Simulation summary

## TiVSe$_{4}$ (C2/m)
r2SCAN+rVV10 results
energy cost of exfoliation per unit area (ΔE$_{exf}$): 22.3 meV/Å²
exfoliation energy: 78 meV/atom
single-layer electronic density of states at the Fermi energy: 0.22 per eV per atom
work function W of the 2D sheet: 5.62 eV
net magnetisation M of the isolated layer: 1.22 μB per formula unit

## HfTaSe (P4/nmm)
optB86b-vdW results
energy cost of exfoliation per unit area (ΔE$_{exf}$): 35.4 meV/Å²

## Ti$_{2}$VS$_{6}$ (P-1)
r2SCAN+rVV10 results
energy cost of exfoliation per unit area (ΔE$_{exf}$): 22.0 meV/Å²
exfoliation energy: 72 meV/atom
interlayer binding energy for an energetically more favourable stacking: 22.2 meV/Å²
single-layer ionisation potential: 6.05 eV

## CuTe$_{2}$ (P-3m1)
r2SCAN+rVV10 results
energy cost of exfoliation per unit area (ΔE$_{exf}$): 56.6 meV/Å²
exfoliation energy: 259 meV/atom
exfoliation energy of the unrelaxed monolayer: 75.1 meV/Å²
single-layer electronic density of states at the Fermi energy: 1.25 per eV per atom
work function W of the 2D sheet: 5.14 eV

## BiS$_{2}$ (Cmc2$_{1}$)
r2SCAN+rVV10 results
energy cost of exfoliation per unit area (ΔE$_{exf}$): 27.6 meV/Å²
exfoliation energy per unit area without the van der Waals term: 12.7 meV/Å²

## MgAlC (R-3m)
r2SCAN+rVV10 results
energy cost of exfoliation per unit area (ΔE$_{exf}$): 161.4 meV/Å²
exfoliation energy: 262 meV/atom
interlayer binding energy for an energetically more favourable stacking: 172.2 meV/Å²
single-layer electronic density of states at the Fermi energy: 0.58 per eV per atom
work function W of the 2D sheet: 4.62 eV

## Sb$_{2}$S$_{3}$ (P2$_{1}$/c)
r2SCAN+rVV10 results
energy cost of exfoliation per unit area (ΔE$_{exf}$): 20.7 meV/Å²
exfoliation energy: 110 meV/atom
single-layer ionisation potential: 5.74 eV

## InSbSe (Cm)
r2SCAN+rVV10 results
energy cost of exfoliation per unit area (ΔE$_{exf}$): 15.7 meV/Å²
exfoliation energy: 72 meV/atom
vacuum potential jump across the isolated layer: 0.51 eV
overall nucleus-to-nucleus thickness of the 2D sheet: 4.23 Å

## 1T-ZrS$_{2}$ (P-3m1)
r2SCAN+D4 results
energy cost of exfoliation per unit area (ΔE$_{exf}$): 13.6 meV/Å²
IP of the freestanding monolayer: 6.792 eV
net magnetic moment per unit area of a freestanding monolayer: 0 μB per nm²
computed minimum vertical gap of the isolated monolayer minus its band gap: 0.47 eV
computed band gap increase from bulk to freestanding monolayer: 0.30 eV

## LiTl$_{2}$AsS$_{4}$ (Fddd)
r2SCAN+rVV10 results
energy cost of exfoliation per unit area (ΔE$_{exf}$): 15.3 meV/Å²
exfoliation energy: 69 meV/atom
interlayer binding energy for an energetically more favourable stacking: 24.7 meV/Å²

## Ni$_{11}$Ge$_{2}$Se$_{4}$ (P4mm)
r2SCAN+rVV10 results
energy cost of exfoliation per unit area (ΔE$_{exf}$): 30.9 meV/Å²

## ThICl (P2$_{1}$/m)
r2SCAN+rVV10 results
energy cost of exfoliation per unit area (ΔE$_{exf}$): 13.9 meV/Å²
exfoliation energy: 56 meV/atom
interlayer binding energy for an energetically more favourable stacking: 16.3 meV/Å²
single-layer electronic density of states at the Fermi energy: 0.46 per eV per atom
work function W of the 2D sheet: 4.47 eV

## BTe (P63/mmc)
r2SCAN+rVV10 results
energy cost of exfoliation per unit area (ΔE$_{exf}$): 17.4 meV/Å²
exfoliation energy per unit area without the van der Waals term: 2.53 meV/Å²

## hexagonal Ge$_{2}$Sb$_{2}$Te$_{5}$ (P-3m1)
r2SCAN+D4 results
energy cost of exfoliation per unit area (ΔE$_{exf}$): 15.2 meV/Å²
exfoliation energy per unit area without the van der Waals term: 4.33 meV/Å²

## YbRe$_{2}$O$_{8}$ (P-3m1)
r2SCAN+rVV10 results
energy cost of exfoliation per unit area (ΔE$_{exf}$): 26.4 meV/Å²
exfoliation energy: 81 meV/atom
single-layer ionisation potential: 5.03 eV

## Y$_{2}$Ru (I4/mmm)
r2SCAN+rVV10 results
energy cost of exfoliation per unit area (ΔE$_{exf}$): 106.5 meV/Å²
exfoliation energy: 409 meV/atom
single-layer electronic density of states at the Fermi energy: 0.71 per eV per atom
work function W of the 2D sheet: 3.60 eV
overall nucleus-to-nucleus thickness of the 2D sheet: 3.28 Å

## CuCrP2S6 (P21/c)
r2SCAN+rVV10 results
energy cost of exfoliation per unit area (ΔE$_{exf}$): 18.4 meV/Å²
exfoliation energy: 56 meV/atom
single-layer ionisation potential: 6.19 eV
E$_{vac}$ − E$_{CBM}$ (monolayer): 4.74 eV

## ZrSnS4 (C2/m)
r2SCAN+rVV10 results
energy cost of exfoliation per unit area (ΔE$_{exf}$): 16.5 meV/Å²
exfoliation energy: 65 meV/atom
single-layer ionisation potential: 6.93 eV

## Bi2Sn2Te2S3 (P-3m1)
r2SCAN+rVV10 results
energy cost of exfoliation per unit area (ΔE$_{exf}$): 19.0 meV/Å²
exfoliation energy: 32 meV/atom
single-layer ionisation potential: 5.04 eV

## Na$_{2}$Sn(OH)$_{6}$ (R-3)
r2SCAN+rVV10 results
energy cost of exfoliation per unit area (ΔE$_{exf}$): 30.6 meV/Å²
exfoliation energy: 61 meV/atom
exfoliation energy of the unrelaxed monolayer: 39.6 meV/Å²

## SbAsTeSe$_{2}$ (R3m)
r2SCAN+rVV10 results
energy cost of exfoliation per unit area (ΔE$_{exf}$): 21.5 meV/Å²
exfoliation energy: 59 meV/atom
vacuum potential jump across the isolated layer: 0.53 eV
overall nucleus-to-nucleus thickness of the 2D sheet: 6.73 Å

## PdTe$_{4}$ (Pmna)
r2SCAN+rVV10 results
energy cost of exfoliation per unit area (ΔE$_{exf}$): 27.7 meV/Å²
exfoliation energy: 111 meV/atom
interlayer binding energy for an energetically more favourable stacking: 28.0 meV/Å²
single-layer electronic density of states at the Fermi energy: 0.66 per eV per atom
work function W of the 2D sheet: 5.01 eV

## Sc$_{2}$Ge$_{2}$S$_{5}$ (P-3m1)
r2SCAN+rVV10 results
energy cost of exfoliation per unit area (ΔE$_{exf}$): 17.4 meV/Å²

## GaS2 (C2/m)
r2SCAN+rVV10 results
energy cost of exfoliation per unit area (ΔE$_{exf}$): 17.7 meV/Å²
exfoliation energy per unit area without the van der Waals term: 2.6 meV/Å²